Computed values

| formula | symmetry | system | method | result | experimental value |
|---|---|---|---|---|---|
| tetragonal Zn2SiO4 | I-42d | under an applied pressure of 9 GPa | DFT-HSE06 | calculated VBM–CBM gap 5.04 eV | Zn2SiO4 (willemite, R-3) at ambient pressure: band gap 5.4 eV |
| hexagonal BeS | P63mc | - | DFT-r2SCAN | m_h (∥ ab) 1.0 m₀; hole effective mass along the c axis 1.4 m₀ | - |